Computed values

compound  symmetry  case  functional  remark  result
CsLaO$_{2}$  R3m, #160  -  DFT (PBEsol)  -  ε$_{s}$ 20.3
SrGeTeO$_{6}$  P312, #149  Sb substitutional on Te, at the defect's most favorable μ limit  r²SCAN with HSE06 band edges  further charges may be stable  E$_{form}$ (E$_{F}$ at midgap) 0.98 eV
KNbS$_{2}$ (10$\bar{1}$0) surface  P6$_{3}$/mmc, #194  S termination above KNb  r2SCAN meta-GGA  -  mean in-plane tensile surface stress 0.5 N/m
Sr2AgSb  Amm2  -  r²SCAN+rVV10  -  resistivity × MFP, worst axis 418 ×10⁻¹⁶ Ω m²
Y$_{4}$RhPd$_{3}$  Pmm2, #25  -  r2SCAN meta-GGA  -  plasma energy 4.05 eV; root mean square (RMS) electron velocity on the Fermi surface 4.55 ×10⁵ m/s; ρ·λ 14.5 ×10⁻¹⁶ Ω m²; minimum plasma frequency 2.86 eV; largest principal plasma frequency 4.88 eV; electrical resistivity times electron mean free path (ρ·λ) for transport along the best axis 10.5 ×10⁻¹⁶ Ω m²
SiP  -  sheet  r²SCAN+D3(BJ)  -  heat of formation -0.12 eV per atom
Cu$_{2}$CdGeSe$_{2}$S$_{2}$  Fmm2, #42  -  r²SCAN shifted to the HSE06 gap  -  static refractive index n(0) 2.86; high-frequency dielectric constant ε$_{∞}$ 8.20; optical constant n at 589 nm 3.22; birefringence Δn at long wavelengths 0.167; birefringence value (Δn) at λ = 589 nm 0.217; energy at which direct absorption first reaches 1 per micrometre 1.26 eV
AuAl$_{2}$ on AlN(000$\bar{1}$)  -  -  r²SCAN with HSE06 band edges  this method failed its lab check  electron injection barrier 2.44 eV; hole injection barrier 3.17 eV
amorphous Ge$_{40}$Si$_{14}$Se$_{24.4}$Te$_{21.6}$  -  -  r²SCAN+D3  a learned potential made the glass  energy of formation -0.032 eV per atom
Al$_{2}$CS  P$\bar{4}$m2, #115  -  HSE06+SOC  -  undoped electrical conductivity over relaxation time along the a axis at 600 K 3.3e-05 ×10¹⁸ per Ω m s; undoped electrical conductivity over relaxation time along the a axis at 900 K 0.0036 ×10¹⁸ per Ω m s; intrinsic σ/τ along c at 600 K 3.8e-05 ×10¹⁸ per Ω m s; intrinsic σ/τ along c at 900 K 0.0037 ×10¹⁸ per Ω m s
CeYH$_{4}$  P4/mmm, #123  -  r2SCAN meta-GGA  -  atomic volume 13.0 Å^3/atom
Li2CaSiO4  I-42m  -  HSE06 hybrid DFT  -  heat of formation -2.78 eV per atom
YGe on Ge(110)  -  -  r2SCAN meta-GGA  -  interfacial energy 0.74 J m⁻²
Tl$_{4}$SrU$_{3}$O$_{12}$  Im$\bar{3}$m, #229  -  r²SCAN shifted to the HSE06 gap+SOC  -  energy at which direct absorption first reaches 10 per micrometre 3.88 eV; α$_{dir}$(589 nm) 0.00 per μm; ideal PCE at 0.5 μm absorber thickness (direct transitions only) 2.1 %
CaAg$_{2}$BiSb  P4/nmm, #129  -  r²SCAN+rVV10  -  number of electrons in occupied 5s states per Sb atom 1.7; centroid of the occupied Sb 5s PDOS (E$_{F}$ = 0) -9.91 eV; number of electrons in occupied 5p states per Sb atom 4.5; centroid of the occupied Sb 5p PDOS (E$_{F}$ = 0) -2.96 eV
VAs$_{4}$  C2/c, #15  -  rMS-RPBEl  -  average DOS within approximately ±0.2 eV of the Fermi level 0.472 states/eV per atom
Ag$_{2}$AlGeS$_{4}$  I$\bar{4}$, #82  -  r2SCAN meta-GGA  -  energy above the ground-state hull 114 meV atom⁻¹; cohesive energy E$_{c}$ 3.62 eV per atom; mass density 4.11 g/cm^3
baddeleyite (zirconia)  -  pair made of a C substitutional on O and a Sc substitutional on Zr  HSE06 hybrid DFT  C_O–Sc_Zr(+3) has rearranged away from the named sites  charge-state transition level (3+/5+) referenced to the VBM 2.51 eV; charge-state transition level (3+/5+) under the CBM 2.70 eV; charge-state transition level (+/3+) referenced to the VBM 3.19 eV; charge-state transition level (+/3+) under the CBM 2.02 eV
B11 TiAu  P4/nmm, #129  -  PBEsol+DMFT  -  largest paramagnetic-state d-shell local moment at long times 0.089 Bohr magnetons; maximum equal-time d-shell moment 1.658 Bohr magnetons; quasi-particle mass in units of the bare band mass 1.154
Na$_{3}$PaU$_{2}$S$_{6}$  C2/m, #12  -  r2SCAN meta-GGA  -  heat of formation -1.75 eV per atom
Ti$_{4}$GaAl$_{5}$  P4/m, #83  -  r2SCAN meta-GGA  -  ħω_p (intraband, unscreened) 3.26 eV; lowest principal unscreened plasma frequency 2.88 eV; energy of the lowest plasmon mode 16.56 eV; opaque-surface solar absorptance α$_{sol}$ 44 %; daylight transmittance of a 10 nm film 25 %; width of the energy range where the principal components of Re ε differ in sign 0.00 eV
La$_{9}$Sb$_{5}$O$_{5}$  P4/n, #85  -  r²SCAN+rVV10  -  elastic tensor component C$_{11}$ 144 GPa; elastic tensor component C$_{12}$ 49.0 GPa; elastic tensor component C$_{13}$ 31.4 GPa; elastic tensor component C$_{33}$ 151 GPa; elastic tensor component C$_{44}$ 23.5 GPa; elastic tensor component C$_{66}$ 32.1 GPa
Mo$_{2}$S$_{3}$Te  C2/m, #12  neutral Mo-site vacancy (next to 4 S and 2 Te), 24-atom simulation cell  r²SCAN50  doubtful  calculated largest spacing between adjacent energy levels near the Fermi level 2.288 eV; calculated E$_{LUMO}$ − E$_{HOMO}$ 2.288 eV
Sc$_{4}$MgIr$_{3}$  R$\bar{3}$m, #166  -  r2SCAN meta-GGA  -  principal component of the electric field gradient at the magnesium site -0.35 ×10²¹ V/m²; η$_{Q}$(Mg) 0.00; unsigned quadrupole coupling constant (QCC) of Mg 1.70 MHz; highest Mg NQR frequency 0.509 MHz
In$_{3}$N$_{2}$P  Cmc2$_{1}$, #36  Ti substitutional on In (site 3 of 3), on 1 of 12 sublattice sites  DFT (PBEsol)  -  average DOS within approximately ±0.4 eV of the Fermi level 0.139 states/eV per atom; spin polarization near the Fermi level 14.14 %; total magnetic moment per cell 0.418 Bohr magnetons; highest spin magnetic moment among all atomic sites 0.216 Bohr magnetons
Y$_{2}$ScB$_{6}$  Pbam, #55  -  r2SCAN meta-GGA  -  average Bader volume of Y 13.6 Å^3; average Bader volume of Sc 9.6 Å^3; average Bader volume of B 11.3 Å^3
CsNaOs$_{2}$O$_{8}$  P$\bar{3}$m1, #164  -  r2SCAN meta-GGA  -  net magnetic moment μ 0.00 μB per atom
Sr$_{2}$MgGe$_{2}$O$_{7}$  P$\bar{4}$2$_{1}$m, #113  -  r2SCAN meta-GGA  -  average Sr vibrational frequency ω$_{av}$ 124 cm^-1; average Mg vibrational frequency ω$_{av}$ 371 cm^-1; average Ge vibrational frequency ω$_{av}$ 298 cm^-1; average O vibrational frequency ω$_{av}$ 441 cm^-1
C$_{2}$H$_{3}$KS$_{3}$  P2$_{1}$/c, #14  -  r²SCAN+rVV10  -  effective mass of electrons along the crystallographic b axis 2.0 m0; electron mass parallel to the c-axis 2.8 m0; effective electron mass along a* 40 m0
Gd6IrO12  R-3  -  r2SCAN meta-GGA  -  vibrational Helmholtz free energy at 50 K 57 meV atom⁻¹; vibrational Helmholtz free energy at 100 K 55 meV atom⁻¹; vibrational Helmholtz free energy at 200 K 44 meV atom⁻¹; vibrational Helmholtz free energy at 298 K 25 meV atom⁻¹; vibrational Helmholtz free energy at 600 K -72 meV atom⁻¹; vibrational Helmholtz free energy at 1000 K -257 meV atom⁻¹
Ru2VGa  Fm-3m  -  r2SCAN meta-GGA  -  interband contribution to ε$_{2}$ at 0.5 eV 0.11; interband contribution to ε$_{2}$ at 0.75 eV 0.44; interband contribution to ε$_{2}$ at 1 eV 5.4; interband contribution to ε$_{2}$ at 1.25 eV 13; interband contribution to ε$_{2}$ at 1.5 eV 28; interband contribution to ε$_{2}$ at 2 eV 53
KMn$_{2}$O(HPO$_{4}$)(PO$_{4}$)  P2$_{1}$/m, #11  -  r²SCAN+U  -  elastic tensor component C$_{11}$ 160 GPa; elastic tensor component C$_{12}$ 41.8 GPa; elastic tensor component C$_{13}$ 46.3 GPa; elastic tensor component C$_{22}$ 149 GPa; elastic tensor component C$_{23}$ 50.3 GPa; elastic tensor component C$_{33}$ 167 GPa